DFT results

3R-Ta₂CS₂ (space group R-3m) by r2SCAN+rVV10 => R at λ = 450 nm 33 %, R at λ = 550 nm 27 %, R at λ = 633 nm 22 %, R at λ = 650 nm 24 %
tetragonal PtPd₃Sr₂As₄ (space group P-4m2) by r²SCAN => R at λ = 450 nm 30 %, R at λ = 550 nm 53 %, R at λ = 633 nm 59 %, R at λ = 650 nm 61 %